Simulation summary

[PET-OMAD-S (machine-learned potential)] LiGeP (R3m): lowest optical phonon at the zone centre (negative if imaginary) = 200.6 cm⁻¹
[PET-OMat-S (machine-learned potential)] Cd2Zn3Se3TeS (Cm): lowest optical phonon at the zone centre (negative if imaginary) = 37.72 cm⁻¹
[DFT-PBEsol] Mg3ZrPd4 (P4/mmm): lowest optical phonon at the zone centre (negative if imaginary) = 66.86 cm⁻¹
[rVV10] PdNb2Se6 (C2/m): lowest optical phonon at the zone centre (negative if imaginary) = 57.81 cm⁻¹